Computed values

A random alloy of V0.25Cr0.75O2 (Pmma) was studied in r2SCAN+U (remark: The cell didn't keep the structure that is given, since the atoms of one kind of site moved 0.10 Å together, so its values are those of a distorted form), where its average V–O bond length equals 1.88 Å and its average Cr–O bond length equals 1.92 Å. Within r²SCAN, a random alloy of SrZr0.75Sn0.25O3 (I4/mcm) (remark: The cell didn't keep the structure that is given, since the atoms of one kind of site moved 0.35 Å together, so its values are those of a distorted form) is found to have an average Zr–O bond length of 2.09 Å and an average Sn–O bond length of 2.07 Å.